Crystal & Symmetry & Theory & Result \\
\hline
Ac$_{3}$GeZn & No. 12 & r2SCAN meta-GGA & unit cell volume (20 atoms) 681.2 Å³; volume per atom 34.06 Å³ \\
Hg$_{3}$S$_{2}$Se & No. 36 & DFT (PBEsol) & volume of the conventional unit cell (24 atoms) 635.3 Å³ \\
SrNi2(PO4)2 & R-3 & r²SCAN+U & volume of the conventional unit cell (hexagonal axes) 437.2 Å³; number of formula units Z 3 \\
Ga$_{4}$PSb$_{3}$ & No. 156 & DFT (PBEsol) & cell volume V (8 atoms) 210.7 Å³; volume per atom 26.34 Å³ \\
BaO$_{2}$STi & No. 123 & DFT (PBEsol) & unit cell volume (Z = 1) 78.79 Å³; volume per atom 15.76 Å³ \\
InS & P63/mmc & PBE+D3(BJ) & unit-cell volume (8 atoms) 210.8 Å³ \\
Al$_{2}$LaO$_{6}$Sc & No. 164 & optB88-vdW & volume of the conventional unit cell (10 atoms) 122.0 Å³; volume per atom 12.20 Å³ \\
Al$_{4}$In$_{2}$N$_{3}$Sb$_{3}$ & No. 156 & N12 & unit cell volume 219.2 Å³; number of formula units Z 1 \\